compound	space group	method	m_h* along b [m_e]	hole effective mass at 27° from the c axis [m_e]	hole mass 11° off [101] [m_e]
Sr4Ga2O7	#14	DFT-r2SCAN	4.1	5.1	13